Simulation summary

According to r2SCAN meta-GGA, amorphous Ni55N31Si14 (remark: a learned potential made the glass) has a density of states at the Fermi level of 0.52 per eV per atom and a bare electronic specific heat coefficient of 1.4 ×10⁻⁴ k_B/K per atom.